Within r²SCAN, Ca2Ir2AlSn3 (Cm) is found to have a Ca 3d projected DOS at the Fermi level (states/eV per Ca atom) of 0.31, an Ir 5d projected DOS at the Fermi level (states/eV per Ir atom) of 0.40, an Al 3p projected DOS at the Fermi level (states/eV per Al atom) of 0.31, a Sn 5s projected DOS at the Fermi level (states/eV per Sn atom) of 0.037 and a Sn 5p projected DOS at the Fermi level (states/eV per Sn atom) of 0.36.
Ta6W5Co (Immm) was studied in PBEsol (remark: without LO-TO splitting), where its highest phonon wavenumber at q = 0 (without LO–TO splitting) equals 207 cm^-1.
Cr3Si(100) grown on TaN(11-20) [P-62m] was studied in r2SCAN+rVV10, where its smallest cross-interface atomic separation equals 1.91 angstrom.
Mg3PdCu2 (P-3m1) was studied in r²SCAN, where its K_0 equals 85 GPa.
Within r²SCAN, FeNi9Ge2 (P4/mmm) is found to have a formation energy from the elements of -0.2 eV/atom.
Mn(SO4)2·2H2O (P-1) was studied in HSE06, where its largest magnitude of the magnetisation integrated over one Mn-centred atomic sphere equals 2.62 μB.
the ZrN(100)/TeO2(101) interface was studied in r2SCAN+rVV10 with HSE06 band edges (remark: this method failed a lab check: a barrier's change between two metals on one substrate), where its Φ_Bn equals 1.60 eV and its Φ_Bp equals 2.52 eV.
Ni9Ga2Te (P4/mmm) was studied in r²SCAN, where its mean net atomic charge of Ni from Bader analysis equals -0.11 e, its mean net atomic charge of Ga from Bader analysis equals 0.45 e and its mean net atomic charge of Te from Bader analysis equals 0.06 e.
FeIr5In4 (P4/mmm) was studied in r²SCAN, where its magnetization M equals 0.0 μ_B/atom.
Cs4V2O7 (C2/m) was studied in r²SCAN, where its formation energy from the elements equals -2.5 eV/atom.
PtCoCuAl2 (Cm) was studied in OFR2, where its average DOS within approximately ±0.4 eV of the Fermi level equals 0.677 states/eV per atom.
SrNiBr6 (R-3m) was studied in PET-MAD-S 1.6 (machine-learned potential), where its mean atomic volume equals 30 Å^3/atom.